Computed values

Fe5Ni5Si6 in Amm2 by DFT (PBEsol) → cell volume (Z = 2) 350.1 Å³, volume per atom 10.94 Å³
MgAuAl in F-43m by r2SCAN meta-GGA → unit cell volume 237.6 Å³, number of atoms in the cell 12
C12H23PSe in P-1 by r2SCAN+rVV10 → volume of the unit cell (Z = 2) 603.1 Å³
HfZr₃O₈ in P-42m by DFT (PBE) → unit cell volume 137.6 Å³, number of atoms in the cell 12, volume per atom 11.47 Å³
LaCu2BiO2Te2 in P4mm by DFT-LDA → unit cell volume (8 atoms) 151.1 Å³, volume per atom 18.89 Å³
InAlSb₂ in P-4m2 by DFT (PBE) → cell volume V (4 atoms) 131.7 Å³, volume per atom 32.92 Å³
TiVGeC in P63mc by r2SCAN meta-GGA → unit cell volume (Z = 2) 99.92 Å³
InAgO in C2/c by DFT (PBEsol) → conventional cell volume 454.5 Å³, number of formula units Z 8
Ba₄ZnCuO₆ in C2/m by r2SCAN meta-GGA → unit cell volume (24 atoms) 416.5 Å³, volume per atom 17.35 Å³
Cs11Sb3O13 in P1 by r2SCAN meta-GGA → conventional cell volume (Z = 1) 793.3 Å³
Al₂CS in P3m1 by rSCAN → unit cell volume (Z = 1) 61.64 Å³
NaNbO3 in Pna21 by r2SCAN meta-GGA → unit cell volume (Z = 4) 236.8 Å³
ThCrS₃ in Pnma by r2SCAN meta-GGA (remark: not the ground state; doubtful) → unit-cell volume 417.5 Å³, number of atoms in the cell 20
TiNi₄ in I4/m by HSE06 hybrid DFT → unit cell volume (10 atoms) 112.7 Å³, volume per atom 11.27 Å³
Mg₄Rh₈AlSi₃ in Pm-3m by MACE-MPA-0 (machine-learned potential) → unit cell volume (Z = 1) 219.5 Å³
Pt₅ZnP in P4/mmm by r2SCAN meta-GGA → unit cell volume 104.9 Å³, number of formula units Z 1